At the r2SCAN+rVV10 level, a Sn-on-In substitution in indium arsenate [Cmcm, No. 63] (1 out of 8) shows a substitution energy of 1.44 eV.